DFT results

Ga₃Ni₁₂Ir (P4/mmm) / PBEsol / cell volume 177.3 Å³ / number of formula units Z 1
CaLi₂SiO₄ (I4̄2m) / r2SCANh / cell volume (Z = 2) 162.4 Å³
V₄PbO₉ (P4/n) / r2SCAN+U / cell volume (Z = 2) 368.5 Å³
L12 FePt₃ / SevenNet-l3i5 (machine-learned potential) (remark: not the ground state) / cell volume 59.17 Å³ / number of atoms in the cell 4
Tl₂SeF (P4/nmm) / r2SCAN+rVV10 / cell volume 209.8 Å³ / number of atoms in the cell 8
CdBiI₂ (P3̄m1) / r2SCAN+rVV10 / cell volume (Z = 2) 295.0 Å³
K3TiF7 (P4/mbm) / PBE / cell volume (22 atoms) 374.2 Å³
PbSr₃Ge₂Se₈ (C2) / PBEsol / cell volume (Z = 2) 783.0 Å³
orthorhombic CuSrO₂ / PET-OMAD-S (machine-learned potential) / cell volume 224.5 Å³ / number of atoms in the cell 16
PbSe₂ (I4/mcm) / PBEsol / cell volume 314.2 Å³ / number of atoms in the cell 12
SrCuCmS3 (Cmcm) / r²SCAN / cell volume (24 atoms) 540.5 Å³ / volume per atom 22.52 Å³
GaIn₂Mg₆ (Immm) / r²SCAN / cell volume 387.6 Å³ / number of formula units Z 2
TlRb₂CsCl₆ (R3) / r2SCAN+SOC / cell volume (hexagonal axes) 1123 Å³ / number of atoms in the cell 30 / volume per atom 37.43 Å³
Ga₂Ni₂LaMg (C2/m) / HSE06 / cell volume (Z = 2) 217.8 Å³
AlGa₂In₂N₅ (Imm2) / r²SCAN / cell volume 254.1 Å³ / number of formula units Z 2 / volume per atom 12.71 Å³
Ti₁₂Si₁₇As₇ (Amm2) / r²SCAN / cell volume (72 atoms) 1084 Å³
TiZn5Sb (P4/mmm) / LAK / cell volume (Z = 1) 127.3 Å³ / volume per atom 18.18 Å³
Ti₂CGe (R3m) / PBEsol / cell volume (hexagonal axes) 156.5 Å³ / number of formula units Z 3 / volume per atom 13.04 Å³
FeCu₇La₆Sr₂O₂₀ (Pm) / r2SCAN+U / cell volume (Z = 1) 450.0 Å³
Pt₅CdAs (P4/mmm) / PET-OMat-S (machine-learned potential) / cell volume (Z = 1) 117.5 Å³ / volume per atom 16.79 Å³
AlB₂As₃ (P3̄m1) / LDA / cell volume 195.6 Å³ / number of atoms in the cell 12 / volume per atom 16.30 Å³
Ti₂C₃N₆ (R3̄c) / r²SCAN / cell volume (hexagonal axes, 66 atoms) 774.8 Å³
Fe₅Li₂Si₅O₁₆ (P1) / r2SCAN+U / cell volume 355.3 Å³ / number of atoms in the cell 28
rhombohedral Bi (R-3m) / PBEsol / cell volume (hexagonal axes) 206.5 Å³ / number of atoms in the cell 6